DFT results

SrAlB4 (No. 191) was studied in r2SCAN meta-GGA, where its bandwidth of hyperbolic dispersion equals 0.00 eV, its C*_ab equals 15, its CIE 1976 lightness (L*) equals 68, its colour coordinate a* equals -11, its color coordinate b* equals 10 and its minimum plasma frequency over polarization directions equals 4.07 eV.
Li3In4Ge4 (No. 215) was studied in r2SCAN meta-GGA, where its bandwidth of hyperbolic dispersion equals 0.00 eV, its C*_ab equals 5, its CIE 1976 lightness (L*) equals 69, its colour coordinate a* equals 1, its color coordinate b* equals -5 and its minimum plasma frequency over polarization directions equals 3.81 eV.
Within r2SCAN meta-GGA, SrAu2Al2 (No. 129) is found to have a bandwidth of hyperbolic dispersion of 0.00 eV, a C*_ab of 2, a CIE 1976 lightness (L*) of 86, a colour coordinate a* of -1, a color coordinate b* of 1 and a minimum plasma frequency over polarization directions of 3.35 eV.
Within r2SCAN meta-GGA, Y3Au2 (No. 127) is found to have a bandwidth of hyperbolic dispersion of 0.00 eV, a CIE 1976 lightness (L*) of 83 and a minimum plasma frequency over polarization directions of 1.94 eV.
Mg3Ga (No. 139) was studied in r2SCAN meta-GGA, where its bandwidth of hyperbolic dispersion equals 0.00 eV, its C*_ab equals 1, its CIE 1976 lightness (L*) equals 93, its colour coordinate a* equals 1, its color coordinate b* equals 0.00 and its minimum plasma frequency over polarization directions equals 5.75 eV.
Within r2SCAN meta-GGA, MnP-type palladium monogermanide (No. 62) is found to have a bandwidth of hyperbolic dispersion of 0.00 eV, a C*_ab of 2, a CIE 1976 lightness (L*) of 79, a colour coordinate a* of -2, a color coordinate b* of 1 and a minimum plasma frequency over polarization directions of 4.59 eV.
LiTiPd2 (No. 139) was studied in r2SCAN meta-GGA, where its bandwidth of hyperbolic dispersion equals 0.00 eV, its C*_ab equals 6, its CIE 1976 lightness (L*) equals 78, its colour coordinate a* equals 0.00, its color coordinate b* equals 6 and its minimum plasma frequency over polarization directions equals 3.26 eV.
AcTe3S (No. 129) was studied in r2SCAN+rVV10, where its bandwidth of hyperbolic dispersion equals 2.92 eV, its C*_ab equals 6, its CIE 1976 lightness (L*) equals 83, its colour coordinate a* equals -1, its color coordinate b* equals 6 and its minimum plasma frequency over polarization directions equals 0.10 eV.
Lu2TlC (No. 194) was studied in r2SCAN meta-GGA, where its bandwidth of hyperbolic dispersion equals 0.36 eV, its C*_ab equals 11, its CIE 1976 lightness (L*) equals 76, its colour coordinate a* equals 1, its color coordinate b* equals 11 and its minimum plasma frequency over polarization directions equals 0.64 eV.
CaPd2As2 (I4/mmm) was studied in r2SCAN meta-GGA, where its bandwidth of hyperbolic dispersion equals 0.16 eV, its C*_ab equals 6, its CIE 1976 lightness (L*) equals 75, its colour coordinate a* equals 3, its color coordinate b* equals 6 and its minimum plasma frequency over polarization directions equals 4.40 eV.
Within r2SCAN meta-GGA, TaMo4 (I4/mmm) is found to have a bandwidth of hyperbolic dispersion of 0.00 eV, a C*_ab of 2, a CIE 1976 lightness (L*) of 82, a colour coordinate a* of 0.00, a color coordinate b* of 1 and a minimum plasma frequency over polarization directions of 6.20 eV.
BaAlSi3 (I4mm) was studied in r2SCAN meta-GGA, where its bandwidth of hyperbolic dispersion equals 1.00 eV, its C*_ab equals 6, its CIE 1976 lightness (L*) equals 77, its colour coordinate a* equals 1, its color coordinate b* equals -6 and its minimum plasma frequency over polarization directions equals 1.48 eV.
ScBeB (No. 194) was studied in r2SCAN meta-GGA, where its bandwidth of hyperbolic dispersion equals 0.00 eV, its C*_ab equals 9, its CIE 1976 lightness (L*) equals 81, its colour coordinate a* equals -2, its color coordinate b* equals 8 and its minimum plasma frequency over polarization directions equals 3.69 eV.
LuSbTe (No. 129) was studied in r2SCAN+rVV10, where its bandwidth of hyperbolic dispersion equals 0.68 eV, its C*_ab equals 12, its CIE 1976 lightness (L*) equals 64, its colour coordinate a* equals 10, its color coordinate b* equals -6 and its minimum plasma frequency over polarization directions equals 1.16 eV.
Within r2SCAN meta-GGA, CaZn2 (No. 191) is found to have a bandwidth of hyperbolic dispersion of 0.00 eV, a C*_ab of 3, a CIE 1976 lightness (L*) of 86, a colour coordinate a* of 3, a color coordinate b* of 0.00 and a minimum plasma frequency over polarization directions of 6.56 eV.
LuCo2B2 (No. 139) was studied in r2SCAN meta-GGA, where its bandwidth of hyperbolic dispersion equals 0.00 eV, its C*_ab equals 6, its CIE 1976 lightness (L*) equals 74, its colour coordinate a* equals -1, its color coordinate b* equals 6 and its minimum plasma frequency over polarization directions equals 4.43 eV.